formula  theory  unit cell volume [Å³]  number of atoms in the cell
rock-salt lithium fluoride  HSE06 hybrid DFT  64.48  8